Q: What does r²SCAN give for La3InSn6 (space group Cmmm)?
A: The absorptive part of the interband relative permittivity at 3 eV is 13 and the absorptive part of the interband relative permittivity at 5 eV is 7.8.

Q: What does r²SCAN give for rhombohedral Y$_{2}$SeS (space group R3m)?
A: The lowest Γ-point phonon frequency excluding acoustic modes (imaginary reported as negative) is 137.6 cm-1.

Task: estimate the r2SCAN+SOC result for orthorhombic MoIrGe (space group Imma).
Answer: mean atomic volume 15 Å^3/atom

Q: What does HSE12 give for Cu3Au-type Ni$_{3}$Sn?
A: The lowest Γ-point phonon frequency excluding acoustic modes (imaginary reported as negative) is 143.7 cm-1.